DFT results

With DFT-PBEsol, we obtain for MnPtFe10 (space group P1) (remark: doubtful) a volume of the conventional unit cell of 126.2 Å³ and a number of atoms in the cell of 12. Calculations on Hg₂Pb₂AsP₂Sb (space group C2) with PET-MAD-S 1.6 (machine-learned potential) yield a volume of the conventional unit cell of 477.4 Å³ and a number of formula units Z of 2. Calculations on Re2MoO9 (space group Cmmm) with MACE-MPA-0 (machine-learned potential) yield a volume of the conventional unit cell (Z = 2) of 366.2 Å³ and a volume per atom of 15.26 Å³. Calculations on Dy₃CoGaS₇ (space group P6₃) with DFT-r2SCAN yield a cell volume of 487.9 Å³ and a number of atoms in the cell of 24. With DFT-r2SCAN, we obtain for Sc₄S₇O (space group Cm) a cell volume V (24 atoms) of 447.9 Å³. With MACE-MPA-0 (machine-learned potential), we obtain for FeCu₄S₅ (space group I4̄) a unit cell volume of 357.4 Å³ and a number of atoms in the cell of 20. With DFT-r2SCAN, we obtain for La2Pd3ZnAs4 (space group P-4m2) a cell volume (10 atoms) of 198.8 Å³. Calculations on Rb₂PbCdF₆ (space group P4/mmm) with AM05 yield a cell volume of 203.2 Å³, a number of atoms in the cell of 10 and a volume per atom of 20.32 Å³. With r2SCAN+rVV10, we obtain for NaCaUCl₆ (space group P3) a volume of the conventional unit cell (9 atoms) of 206.6 Å³. Calculations on Sn₅GeSi₆N₁₆ (space group P1) with DFT-PBEsol yield a unit cell volume of 364.5 Å³ and a number of formula units Z of 1. With EAM (force field), we obtain for WAu5 (space group P-62m) a unit cell volume (6 atoms) of 104.1 Å³. Calculations on Ta₂TiVC₄ (space group C2/m) with PET-MAD-S 1.6 (machine-learned potential) yield a unit cell volume of 165.2 Å³, a number of atoms in the cell of 16 and a volume per atom of 10.32 Å³. Calculations on LiMoP₂ (space group R3̄m) with r2SCAN+rVV10 yield a conventional cell volume (hexagonal axes) of 366.0 Å³ and a number of formula units Z of 6. With DFT (LDA), we obtain for ordered PbSi₀.₂₅Ge₀.₇₅ (space group R3m) a cell volume V (hexagonal axes, 24 atoms) of 697.9 Å³ and a volume per atom of 29.08 Å³. Calculations on Ba₄PO (space group P2/m) with DFT-r2SCAN yield a volume of the unit cell of 246.9 Å³ and a number of formula units Z of 1. Calculations on TaNbP2 (space group Pmm2) with DFT (LDA) yield a volume of the unit cell of 123.1 Å³, a number of formula units Z of 2 and a volume per atom of 15.39 Å³. Calculations on ZnCrN2 (space group Pna21) with DFT-r2SCAN yield a unit cell volume of 180.0 Å³ and a number of formula units Z of 4. With MACE-MPA-0 (machine-learned potential), we obtain for VRu₅ZrN₇ (space group R3m) a conventional cell volume (hexagonal axes) of 456.7 Å³ and a number of formula units Z of 3. Calculations on Zn₂Sn₂C₃ (space group R3m) with DFT-PBEsol yield a unit cell volume (hexagonal axes) of 301.0 Å³ and a number of atoms in the cell of 21. With PBE+D3(BJ), we obtain for ZrSnS₃Se (space group P3m1) a unit cell volume of 136.3 Å³ and a number of formula units Z of 1. With DFT-r2SCAN, we obtain for SrCa₂H₆ (space group Pnma) a unit cell volume of 459.4 Å³ and a number of atoms in the cell of 36. With r2SCAN+rVV10, we obtain for CaYS2 (space group R-3m) a conventional cell volume (hexagonal axes, 12 atoms) of 259.6 Å³. With PET-MAD-S 1.6 (machine-learned potential), we obtain for NiAs-type MoN (space group P63/mmc) a volume of the conventional unit cell of 40.00 Å³ and a number of formula units Z of 2. With DFT-r2SCAN, we obtain for TaRh (space group P4/mmm) a volume of the conventional unit cell of 31.23 Å³ and a number of atoms in the cell of 2. Calculations on ordered Mg₀.₁₂₅Cd₀.₈₇₅Te (space group F4̄3m) with r2SCAN+rVV10 yield a conventional cell volume (64 atoms) of 2204 Å³. Calculations on MoSeTe (space group P2₁/m) with PBE+D3(BJ) yield a unit-cell volume of 266.2 Å³ and a number of atoms in the cell of 12. With revPBE, we obtain for CaTa2O6 (space group Pnma) a unit cell volume of 469.4 Å³ and a number of formula units Z of 4. With r2SCAN-L, we obtain for ZrRuPdGa (space group F-43m) a unit cell volume of 257.4 Å³ and a number of formula units Z of 4. With DFT-r2SCAN, we obtain for InAlNSb (space group R3m) a cell volume V (hexagonal axes) of 259.8 Å³ and a number of atoms in the cell of 12. Calculations on TaVN₂ (space group P6̄m2) with MACE-MPA-0 (machine-learned potential) yield a cell volume V (Z = 1) of 39.77 Å³. With MACE-MPA-0 (machine-learned potential), we obtain for Y₂Si₂O₇ (space group Fd3̄m) a conventional cell volume of 916.8 Å³ and a number of formula units Z of 8. Calculations on Na₄CdP₂ (space group R3̄m) with r2SCAN+rVV10 yield a unit-cell volume (hexagonal axes) of 544.7 Å³ and a number of formula units Z of 3.